GeSiC (P-3m1), neutral silicon-on-germanium antisite, 24-atom simulation cell by PBEsol+D3(BJ) -> average DOS within approximately ±0.4 eV of the Fermi level 0.118 states/eV per atom
Ni2Sc2Ge3 (Cmcm) by GGA-PBEsol -> average DOS within approximately ±0.4 eV of the Fermi level 0.456 states/eV per atom, GH 75.93 GPa, VRH Young's modulus 190.1 GPa, Poisson's ratio (Hill) 0.252, polycrystalline longitudinal sound velocity 5.918 km/s, vt (polycrystal) 3.408 km/s
CaPtSiGe2 (I4mm), La substituting for Ca, 10% La by r²SCAN+D3(BJ)-ATM -> average DOS within approximately ±0.4 eV of the Fermi level 0.309 states/eV per atom
NiGe2P3 (Cm) by r²SCAN -> average DOS within approximately ±0.4 eV of the Fermi level 0.262 states/eV per atom